compound; symmetry; method; shortest Al–Al bond length [Å]; nearest-neighbour Ti–Al distance [Å]; shortest Ti–Ti bond length [Å]
cubic Ti₁₇Al₁₂; I4̄3m; r2SCAN; 2.57; 2.69; 2.78